Computed values

With r²SCAN+rVV10, we obtain for Fm-3m ThN(100) on Pnma ZrGe(010) a work of separation per unit area of 2.12 J/m^2, a smallest cross-interface atomic separation of 2.64 angstrom and a contact potential difference Φ(ThN) − Φ(ZrGe) of -0.765 eV. Calculations on the platinum cadmium phosphide Pt5CdP (P4/mmm, No. 123) with r²SCAN yield a 11 component of the elastic stiffness tensor in Voigt notation of 296 GPa, a 12 component of the elastic stiffness tensor in Voigt notation of 225 GPa, a 13 component of the elastic stiffness tensor in Voigt notation of 153 GPa, a 33 component of the elastic stiffness tensor in Voigt notation of 322 GPa, a 44 component of the elastic stiffness tensor in Voigt notation of 54.4 GPa and a 66 component of the elastic stiffness tensor in Voigt notation of 129 GPa.